r2SCAN+rVV10 run on Fm-3m ScSb(100) on R3m Sb2TeSe2(0001) finished: minimum interfacial distance = 3.34 Å
r2SCAN meta-GGA run on cubic perovskite NdAlO₃ in #221 finished: rigidity modulus = 154 GPa, modulus of elasticity in tension = 375 GPa, Poisson ratio (ν) = 0.22, mass density = 6.93 g/cm^3, inverse volume compressibility = 219 GPa, elastic anisotropy index Aᵁ = 0.13; vs measured: NdAlO3 (R-3c): density 7030 kg/m³
r2SCAN meta-GGA run on La₄Ti₅Te₃O₂₄ in #1 finished: E_form = -2.8 eV per atom
r2SCAN+rVV10 with HSE06 band edges run on SiSe₂ (010)/cubic ZrO₂ (110) heterojunction finished: valence-band offset (SiSe₂ minus ZrO₂) = -0.0993 eV, conduction-band offset (SiSe₂ minus ZrO₂) = -2.44 eV
DFT (PBEsol) run on La₃SnO in #221 finished: isotropic Poisson ratio (VRH) = 0.283, polycrystalline longitudinal elastic wave velocity v_l = 4.222 km/s, shear sound speed (polycrystalline) = 2.323 km/s, Debye temperature from elastic constants = 264.4 K
DFT (PBEsol) run on BaMgCO₃F₂ in #176 finished: frequency of the lowest Γ-point optical mode (negative values denote imaginary frequencies) = 68.97 cm⁻¹, average high-frequency dielectric constant = 2.780, orientationally averaged refractive index in the long-wavelength limit = 1.667, refractive index difference n_e − n_o = -0.104
r2SCAN meta-GGA run on AuAlO₂ in #166 finished: hole effective mass in the ab plane = 0.42 m0, c-axis hole effective mass = 1.6 m0
r2SCAN+rVV10 run on TiO₂ (110) (P4₂/mnm)/tetragonal GeO₂ (100), coincidence cell 3 finished: work of separation (WoS) = 0.311 J m⁻², minimum interfacial distance = 2.12 Å, interface dipole Δ = -0.815 eV
optB88-vdW run on VF₃ in #221 finished: total magnetic moment per atom = 0.5 Bohr magnetons per atom
r2SCAN meta-GGA run on Zr3Au4Al2 in C2/m finished: average atomic basin volume of zirconium from Bader analysis = 14.6 Å^3, average atomic basin volume of gold from Bader analysis = 25.5 Å^3, average atomic basin volume of aluminum from Bader analysis = 9.3 Å^3
HSE06 hybrid DFT run on NiScRhO₅ in #14 finished: volume = 11 Å³ per atom
PET-OMat-S (machine-learned potential) run on D019 Ti₃Sn finished: volume = 18 Å³ per atom
r2SCAN+U run on Fe₂AlO₂(BO₃) in #55 finished: average atomic basin volume of iron from Bader analysis = 9.3 Å^3, average atomic basin volume of aluminum from Bader analysis = 3.3 Å^3, average atomic basin volume of boron from Bader analysis = 1.5 Å^3, average atomic basin volume of oxygen from Bader analysis = 12.3 Å^3
HSE06 hybrid DFT run on Sr2Sb2O7 in Imma, (110) surface, ending in half a plane of O over O and 2 O, from the bulk band edges finished: surface electron affinity = 4.1 eV
r2SCAN meta-GGA run on Y₃Ni₂Si₄ in #12 finished: plasma frequency = 3.14 eV, √⟨v_F²⟩ = 4.06 ×10⁵ m/s, product of electrical resistivity ρ and carrier mean free path λ = 21.9 ×10⁻¹⁶ Ω m², minimum plasma frequency = 2.22 eV, maximum Drude plasma frequency = 3.62 eV, figure of merit ρλ along the optimal transport axis = 17.0 ×10⁻¹⁶ Ω m²
r2SCAN meta-GGA run on LuFe₆Sn₆ in #191 finished: largest local moment = 2.71 μ_B, net magnetization = 0.00 T, unsigned degree of spin polarisation at E_F = 0.00 %, energetic preference for ferromagnetism over the lowest-lying alternative ordering = -9 meV per magnetic atom
r2SCAN meta-GGA run on PtCu₄Au in #71 finished: average atomic basin volume of platinum from Bader analysis = 18.0 Å^3, average atomic basin volume of copper from Bader analysis = 11.0 Å^3, average atomic basin volume of gold from Bader analysis = 17.7 Å^3
r2SCAN meta-GGA run on La₅Pt₂In₄ in #55 finished: total spin mag. moment incl. SO coupling = 0.32 μB per formula unit
HSE06 hybrid DFT run on Y₄Ga₂O₉ in #14 finished: computed smallest direct band-gap energy E_g,dir = 5.33 eV, computed band-gap energy (incl. SOC) = 5.33 eV
r2SCAN meta-GGA run on amorphous Al2O3, Pb on Al's site, mean over sites (remark: the same calculation in HSE06 failed its lab check; a learned potential made the glass) finished: (+1/0) CTL above the VBM = 1.28 eV, (0/−1) CTL above the VBM = 1.10 eV, (+1/−1) CTL above the VBM = 1.19 eV
r2SCAN+rVV10 run on CaBi₂O₄ in #12 finished: 44 component of the elastic stiffness tensor in Voigt notation = 42.4 GPa, 55 component of the elastic stiffness tensor in Voigt notation = 36.4 GPa, 66 component of the elastic stiffness tensor in Voigt notation = 21.2 GPa, 15 component of the elastic stiffness tensor in Voigt notation = -7.2 GPa, 25 component of the elastic stiffness tensor in Voigt notation = -1.4 GPa, 35 component of the elastic stiffness tensor in Voigt notation = -22.4 GPa
r2SCAN meta-GGA run on Y₄Rh₇Si₆ in #229 finished: principal component of the electric field gradient at the yttrium site = 12.6 ×10²¹ V/m², quadrupole asymmetry parameter for yttrium = 0.00, principal component of the electric field gradient at the silicon site = 2.20 ×10²¹ V/m², quadrupole asymmetry parameter for silicon = 0.00
optB88-vdW run on BaCu₂GaS₄ in #121, neutral Ga-on-S antisite, 32-atom supercell finished: electronic density of states near the Fermi level (within about 0.4 eV) = 0.304 states/eV per atom
optB88-vdW run on LaPdGaN in #129 finished: electronic density of states near the Fermi level (within about 0.2 eV) = 0.325 states/eV per atom
HSE06 with spin–orbit coupling run on Li₅NbO₅ in #12, electrons in the conduction band finished: Seebeck coefficient α for a doping density of 1e+18/cm³ at room temperature = -609 uV/K, Seebeck coefficient α for a doping density of 1e+19/cm³ at room temperature = -413 uV/K, Seebeck coefficient α for a doping density of 1e+20/cm³ at room temperature = -231 uV/K, Seebeck coefficient α for a doping density of 1e+21/cm³ at room temperature = -88 uV/K
r2SCAN+D3(BJ) run on C₄H₅N₂O₃P in #14, under an applied pressure of 1 GPa (remark: doubtful) finished: hole effective mass m_h* harmonically averaged over directions = 2.152 m0
HSE06 hybrid DFT run on LaCuAuGa₂ in #119 finished: E_form = -0.6 eV per atom
HSE06 hybrid DFT run on Hf2Ru3Sb2 in R3m, (01-12) surface, ending in Ru over 2 Hf, from the bulk band edges finished: surface ionization energy = 3.8 eV
HSE06 hybrid DFT run on ordered Cs₀.₅Na₀.₅IO₃ in #6 finished: computed smallest valence-to-conduction band gap at the same k-point = 4.343 eV, median photon energy of the optical transitions = 9.928 eV
r2SCAN+rVV10 and r2SCAN run on SiSe in Cmc21 finished: frequency of the most intense Raman mode = 63 cm⁻¹, percentage contribution of the strongest mode to the total integrated Raman intensity = 83, Raman scattering efficiency of the most intense mode = 50000 ×10⁻⁹ per cm per sr, total Raman scattering efficiency S = 60000 ×10⁻⁹ per cm per sr, directionally averaged high-frequency permittivity = 7.65
r2SCAN meta-GGA run on Sc₂Pd₃Ge₂ in #12 finished: K_0 = 124 GPa
HSE06 hybrid DFT run on KCuIF in #156 finished: computed band gap = 3.1 eV